Computed values

ScInTe3 [Cmc2_1]
functional: G0W0 with the Wannier-Mott model (from r²SCAN)
remark: estimated for the indirect exciton, with the direct one at 1.54 eV, and with the binding by the Wannier-Mott model
theoretical optical gap E_opt from G_0W_0 plus the Bethe-Salpeter equation: 1.45 eV